Calculated properties

| Formula | Space group | Case | Functional | Remark | Result | observed |
|---|---|---|---|---|---|---|
| Mo4S6Se4Ta | Cm | Bi_Se defect (site 2 of 4), 1 of 8 replaced | HISS | - | DOS near E_F (about ±0.4 eV) 0.183 states/eV per atom | - |
| B2C2Ca | I4/mcm | P_C defect | r2SCAN with HSE06 band edges | - | E(+/0) - E_VBM 0.97 eV; E_CBM - E(+/0) 0.03 eV | - |
| Mo2NaO8Pu | I-4 | - | r²SCAN | - | calculated E_g (direct) 0.76 eV | - |
| WMoSe2S2 | P-6m2 | S vacancy | r2SCAN+rVV10 with HSE06 band edges | further charges may be stable | E(0/-) - E_VBM 1.00 eV; E_CBM - E(0/-) 0.25 eV | - |
| C20H17O2P | Cc | - | r2SCAN+rVV10 | - | average volume per atom 10 Å³/atom | - |
| C12H28N6NiO6 | P-1 | - | r2SCAN+rVV10 | - | average volume per atom 8 Å³/atom | - |
| BiLaO3 | Pnma | electrons | HSE06 + SOC | - | (PF/τ)_max (300 K) 21 ×10¹⁰ W/(m K² s); (PF/τ)_max (600 K) 35 ×10¹⁰ W/(m K² s); (PF/τ)_max (900 K) 40 ×10¹⁰ W/(m K² s) | - |
| Ni2O8PaRu | Cmmm | - | r2SCAN+U | - | magnetic moment at the Ni site 1.63 μ_B; magnetic moment at the Ru site -0.43 μ_B | - |
| ZnS | P3m1 | +2% biaxial strain in the (10-10) plane, other dimensions held | r²SCAN | - | softest optical mode frequency at q = 0 (negative if unstable) 27.89 cm⁻¹ | - |
| calcite-type SrCO3 | R-3c | - | r²SCAN | - | energy above hull (E_hull) 53 meV atom⁻¹; cohesive energy per atom 6.00 eV atom⁻¹; density 3.40 g/cm3 | SrCO3 (strontianite, Pnma): density = 3.736 g/cm³ (298 K) |
| TiPdB | Cmcm | - | r²SCAN | - | mean Bader atomic volume of titanium 8.8 Å3; mean Bader atomic volume of palladium 17.5 Å3; mean Bader atomic volume of boron 9.4 Å3 | - |
| BaHfN2 | P4/nmm | Hf vacancy | HSE06 | - | E(-/3-) - E_VBM 1.17 eV; E_CBM - E(-/3-) 1.11 eV; E(3-/4-) - E_VBM 1.73 eV; E_CBM - E(3-/4-) 0.56 eV | - |
| DyNiGe3 | Cmmm | - | r²SCAN | - | electronic density of states at the Fermi level N(E_F) 0.25 per eV per atom | - |
| I4KNaRb2 | P2/m | - | HSE06 | - | calculated E_g (direct) 4.77 eV; calculated E_g (with SOC) 4.42 eV; calculated SOC-corrected minimum direct gap 4.42 eV | - |
| In2P4SnZn | I-42m | Zr_In defect | r2SCAN with HSE06 band edges | further charges may be stable | zero-phonon transition energy for hole capture by the q = 0 defect 1.12 eV; Franck-Condon shift d_FC for capture of a hole by a center of charge 0 0.11 eV; photoluminescence peak energy for radiative recombination of a valence-band hole with the defect in charge state 0 1.02 eV; spectral width of the emission at T = 300 K (h⁺ capture, initial q = 0) 0.17 eV | - |
| Na2PbS4U | P2/m | - | r²SCAN | - | energy above hull (E_hull) 20 meV atom⁻¹; cohesive energy per atom 4.22 eV atom⁻¹; density 5.27 g/cm3; formation enthalpy with spin-orbit coupling -1.403 eV atom⁻¹ | - |
| TiW5Cr6 | Immm | - | r²SCAN | - | Ti-projected spin moment magnitude from a calculation with spin-orbit coupling 0.21 μ_B; W-projected spin moment magnitude from a calculation with spin-orbit coupling 0.22 μ_B; Cr-projected spin moment magnitude from a calculation with spin-orbit coupling 0.53 μ_B; total spin magnetic moment with spin-orbit coupling 1.48 μB per formula unit | - |
| MnMoTeO6 | P21212 | - | r2SCAN+U+rVV10, with HSE06's ε∞ | - | highest phonon frequency at Γ with the non-analytical term correction 980 cm⁻¹; maximum refractive index n over all polarization directions 2.17 | - |
| Cs2PbCuF6 | I4/mmm | - | r2SCAN+U | - | Cu-projected spin moment magnitude from a calculation with spin-orbit coupling 0.79 μ_B | - |
| Cu2GaInO4 | P-6m2 | - | r²SCAN | - | lattice constant a 3.132 angstrom; c-axis length 23.10 angstrom; density 6.356 g/cm3; average nearest-neighbour interatomic distance 1.902 angstrom | - |
| Ti5Nb4Pt6B18 | R-3m | - | r²SCAN | - | average volume per atom 10 Å³/atom | - |
| chalcopyrite As2GeZn | - | - | r²SCAN | - | electron DOS effective mass 0.046 m0; electron effective density of states (Nc) at 300 K 2.5e+17 per cm³; energy offset of the second conduction band from the first 0.81 eV; hole effective mass m_h* 0.30 m0; density of states effective mass of holes 0.43 m0; hole effective density of states (Nv) at 300 K 7e+18 per cm³ | hole mass = 0.4 m_e (chalcopyrite) |
| Ca4Ga3Ni | Pmm2 | - | r²SCAN | - | real part of the dielectric function at 633 nm -6.3; ε_2 at 633 nm 13 | - |
| Li5NbO5 | C2/m | - | r²SCAN | - | mean Bader atomic volume of lithium 3.1 Å3; mean Bader atomic volume of niobium 8.7 Å3; mean Bader atomic volume of oxygen 16.3 Å3 | - |